Computed values

[HSE06] monoclinic HfO₂, substitutional Al impurity at the Hf site (remark: the host may rearrange around Al_Hf(+1)): net spin moment (charge +1) = 2 μB
[HSE06] baddeleyite (ZrO₂), Zr vacancy next to an O vacancy (remark: the host may rearrange around v_O–v_Zr(0)): net spin moment (charge 0) = 0 μB
[HSE06] hafnon (HfSiO₄), H at an interstitial site next to a substitutional N impurity at the O site: net spin moment (charge +2) = 0 μB, net spin moment (charge 0) = 0 μB
[HSE06] ordered Hf₀.₅Zr₀.₅O₂ [Pc], Zr vacancy, atomically ordered alloy (remark: v_Zr can rearrange into a lower defect): net spin moment (charge -2) = 0 μB, net spin moment (charge -4) = 0 μB